orthorhombic AlB₇As₈ (Pmm2, orthorhombic) by optB88-vdW -> volume of the conventional unit cell 317.4 Å³, number of formula units Z 1